crystal & space group & functional & remark & result \\
\hline
fcc titanium & - & PET-MAD-S 1.6 (machine-learned potential) & - & volume of the conventional unit cell (4 atoms) 70.92 Å³; volume per atom 17.73 Å³ \\
Ta$_2$Al & Cmcm, No. 63 & GGA-PBEsol & - & volume of the conventional unit cell (Z = 4) 203.2 Å³ \\
LiRh & P$\bar{6}$m2, No. 187 & r²SCAN & - & volume of the conventional unit cell (Z = 1) 26.24 Å³ \\
Ga3O3N & R-3m & r²SCAN+rVV10 & - & volume of the conventional unit cell (hexagonal axes) 427.1 Å³; number of atoms in the cell 42 \\
Lu$_2$AsBi & R$\bar{3}$m, No. 166 & GGA-PBEsol & - & volume of the conventional unit cell (hexagonal axes, 12 atoms) 302.4 Å³ \\
ScBi2FeO6 & R-3 & vdW-DF-C09 & - & volume of the conventional unit cell (hexagonal axes, Z = 3) 385.5 Å³ \\
bct tin & I4/mmm, No. 139 & LDA & - & volume of the conventional unit cell 51.77 Å³; number of atoms in the cell 2; volume per atom 25.89 Å³ \\
K$_2$MgSnTe$_4$ & I$\bar{4}$2m, No. 121 & r²SCAN+rVV10 & - & volume of the conventional unit cell 541.3 Å³; number of formula units Z 2 \\
InHCl & I4/mmm, No. 139 & HSE & doubtful: two programs disagree under PBEsol & volume of the conventional unit cell (12 atoms) 368.4 Å³ \\
Ca$_2$Pd$_2$Cd & Immm, No. 71 & HSE & - & volume of the conventional unit cell (10 atoms) 231.4 Å³ \\
SrRu$_2$S$_6$ & P$\bar{3}$1m, No. 162 & vdW-DF3-opt1 & - & volume of the conventional unit cell 170.0 Å³; number of atoms in the cell 9; volume per atom 18.88 Å³ \\
BiCuTe2 & P3m1 & HSE & - & volume of the conventional unit cell (Z = 1) 118.8 Å³; volume per atom 29.71 Å³ \\
Ca3GeN & Pm-3m & r²SCAN & - & volume of the conventional unit cell (Z = 1) 110.1 Å³ \\
Cu$_2$HgPbS$_2$Se$_2$ & Fmm2, No. 42 & r²SCAN & - & volume of the conventional unit cell 763.1 Å³; number of atoms in the cell 32 \\
AlInGa2O6 & P3_1 & GGA-PBEsol & - & volume of the conventional unit cell 429.5 Å³; number of formula units Z 3; volume per atom 14.32 Å³ \\
BaPdSn3 & I4mm & GGA-PBE & - & volume of the conventional unit cell (Z = 2) 279.1 Å³ \\